hybrid DFT (HSE06) predicts that the Hf_In–Hf_In complex in bixbyite diindium trioxide [#206] has a pair binding energy (Fermi level at the host's own trapped hole's level, energy released on pairing) of -0.30 eV, a pair binding energy (E_F at midgap, energy released on pairing) of -0.30 eV, a pair binding energy (E_F at the CBM, energy released on pairing) of -0.30 eV and a pair binding energy (neutral defects, energy released on pairing) of -0.30 eV.
hybrid DFT (HSE06) predicts that the Ge_Si–Si_C complex in 4H-carborundum [#186] (remark: Ge_Si–Si_C(+1) can rearrange into a lower defect) has a pair binding energy (E_F at the VBM, energy released on pairing) of 0.10 eV.
DFT (r2SCAN) gives the Al_Mg–Li_Mg complex in cubic magnesium monoxide (MgO) [#225] a pair binding energy (Al_Mg[+] + Li_Mg[-] ⇌ (Al_Mg-Li_Mg)[0], energy released on pairing) of 0.45 eV.
hybrid DFT (HSE06) gives the Mg_Ga–Vac_Ga complex in zinc-blende gallium monoarsenide [#216] (remark: Mg_Ga–v_Ga(0) can rearrange into a lower defect; the host may rearrange around Mg_Ga–v_Ga(0); Mg_Ga–v_Ga can rearrange into a lower defect; v_Ga can rearrange into a lower defect) a pair binding energy (Mg_Ga[-] + Vac_Ga[0] + h⁺ ⇌ (Mg_Ga-Vac_Ga)[0], energy released on pairing) of 0.91 eV.